When AgAlTeS in Cc is calculated with the study of doping limits (r2SCAN, against HSE06's band edges), the n-type doping limit below the conduction-band bottom is 1.05 eV, the p-type doping limit above the valence-band top is 0.10 eV and the lower doping limit is 0.10 eV. We ran the study of doping limits (r2SCAN, against HSE06's band edges) on Ba5SrO6 in C2/m and found that its n-type doping limit below the conduction-band bottom is -0.57 eV, its p-type doping limit above the valence-band top is 0.31 eV and its lower doping limit is -0.57 eV. We ran the study of doping limits (r2SCAN, against HSE06's band edges) on alpha-ZnP2 and found that its n-type doping limit below the conduction-band bottom is -0.36 eV, its p-type doping limit above the valence-band top is -0.32 eV and its lower doping limit is -0.36 eV. We ran the study of doping limits (r2SCAN, against HSE06's band edges) on BeSnAsP in Cc and found that its n-type doping limit below the conduction-band bottom is 0.08 eV, its p-type doping limit above the valence-band top is -0.18 eV and its lower doping limit is -0.18 eV. When BiInSe3 in R3m is calculated with the study of doping limits (r2SCAN+rVV10, against HSE06's band edges), the n-type doping limit below the conduction-band bottom is 0.08 eV and the p-type doping limit above the valence-band top is -0.01 eV. We ran the study of doping limits (r2SCAN, against HSE06's band edges) on Mg2CdWO6 in R3 and found that its n-type doping limit below the conduction-band bottom is 0.73 eV.